Simulation summary

ordered Cs2Li2CuGaSe2.5S1.5 (No. 1)
functional: r2SCAN
formation enthalpy: -1.2 eV per atom

TlNbOI4 (No. 5)
functional: r²SCAN+rVV10
formation enthalpy: -1.1 eV per atom

Na3MnSiO4(CO3) (No. 11)
functional: r²SCAN+U
formation enthalpy: -2.3 eV per atom

La-Pd-Au compound La4Pd12Au (No. 229)
functional: r2SCAN
formation enthalpy: -0.8 eV per atom

iron silicide FeSi64 (No. 215)
functional: r2SCAN
formation enthalpy: 0.0 eV per atom

C9H6FNO3Te (No. 2)
functional: LDA
formation enthalpy: -0.2 eV per atom

BeZn4SeTe4 (No. 44)
functional: HSE06
remark: doubtful: it includes the strain energy of another functional's geometry
formation enthalpy: -0.6 eV per atom

MnSbO4 (Cm)
functional: r²SCAN+U
formation enthalpy: -1.7 eV per atom